Computed values

According to HSE06, LiSnP [P63mc] has a theoretical bandgap energy of 0.53 eV.
At the HSE06 level, F_O (site 2 of 4) in CaMnGe2O7 [C2] (1 of 21 replaced) shows a cell length a of 6.775 Å, a unit-cell edge length b of 8.521 Å, a lattice parameter c of 4.722 Å and a relative variation of the volume per atom of 3.261 %.
According to r²SCAN, the (0001) facet of Hf5PbSnB8 [P3m1] has a surface energy γ of 0.32 J/m2.
At the MS-B86bl level, In_Si in Zr2MoSi2 [P4/mbm] (1 of 12 replaced) shows an average DOS within approximately ±0.4 eV of the Fermi level of 0.393 states/eV per atom.
According to r2SCAN+rVV10 with HSE06 band edges, V_Cd in ordered CdSe0.25S0.75 [R3m] (Wyckoff site 3a, (x, y, z) = (0, 0, 0), atomic chemical potentials minimizing the defect formation energy) (remark: further charges may be stable) has an energy of formation for net charge +2 with the electron chemical potential at the VBM of 1.61 eV, an energy of formation for net charge 0 with the electron chemical potential at the VBM of 2.10 eV, an energy of formation for net charge -1 with the electron chemical potential at the VBM of 2.30 eV and an energy of formation for net charge -2 with the electron chemical potential at the VBM of 3.52 eV.
At the r2SCAN+SOC level, Ba4TiRu3O12 [R-3m] shows a magnetocrystalline anisotropy constant of -6.80 MJ/m³ and a MCA energy of -5.7 meV per magnetic atom.
According to r2SCAN+rVV10, AgInSbSe4 [Imma] has a u_rms(Sb) along a at 298 K of 0.127 Å, an rms displacement of Sb along the b axis at 298 K of 0.143 Å, a √⟨u_c²⟩ of Sb at 298 K of 0.131 Å, a u_rms(Se) along a at 298 K of 0.142 Å, an rms displacement of Se along the b axis at 298 K of 0.131 Å and a √⟨u_c²⟩ of Se at 298 K of 0.134 Å.
At the r2SCAN with HSE06 band edges level, N_O in Ba2ScO3F [I4mm] (2a site at (0, 0, 0.48)) shows a charge-state transition level (+/0) referenced to the VBM of 1.26 eV, a donor ionization energy (+/0) of 3.78 eV, an acceptor ionization energy (0/-) of 2.33 eV and a charge-state transition level (0/-) under the CBM of 2.71 eV.
According to PBEsol, Sr2AuAs [R3m] has a frequency of the lowest Γ-point optical mode (negative values denote imaginary frequencies) of 56.39 cm⁻¹, an isotropic average of the lattice thermal conductivity tensor at 300 K of 0.691 W m-1 K-1, a phonon thermal conductivity κph in the plane normal to c at 300 K of 0.717 W m-1 K-1, a c-axis component of the lattice thermal conductivity tensor at 300 K of 0.639 W m-1 K-1 and an average κL at 300 K (isotopically pure) of 0.691 W m-1 K-1.
At the r²SCAN level, CaAlNbO5 [Cc] shows a formation energy per atom of -3.21 eV atom⁻¹.
At the r2SCAN+rVV10 with HSE06 band edges level, interstitial H in Bi2O2(TeO3) [Aem2] shows a charge-state transition level (+/-) referenced to the VBM of 2.90 eV and a charge-state transition level (+/-) under the CBM of 0.24 eV.
According to r2SCAN+U, Ti2OF5 [Imm2] has a formation energy per atom of -3.57 eV atom⁻¹.
At the r²SCAN level, V4Rh2Pt3 [C2/m] shows an absolute local spin moment on V including SOC of 1.20 μB.
According to r²SCAN, Hg substituting for In in Ag5InSn [C2/c] (1 in 4) has a substitutional energy of 0.20 eV.
At the HSE06+SOC level, conduction-band electrons in C16H20FeN14S2 [P-1] (remark: The electrons are so heavy that they may hop rather than move in bands, which the calculation assumes) shows a max. power factor/τ (T = 300 K) of 2.3 ×10¹⁰ W/(m K² s), a max. power factor/τ (T = 600 K) of 1.9 ×10¹⁰ W/(m K² s) and a max. power factor/τ (T = 900 K) of 2.0 ×10¹⁰ W/(m K² s).
According to r2SCAN shifted to the HSE06 gap, K4MgZnSn2 [C2/m] has a theoretical absorption onset energy minus bandgap of 0.39 eV, a photon energy at which the direct absorption coefficient reaches 10 μm⁻¹ of 1.61 eV, a direct optical absorption coefficient α at λ = 589 nm of 57 per μm and an ideal solar cell efficiency for a 0.5 μm thick absorber with direct absorption only of 11.9 %.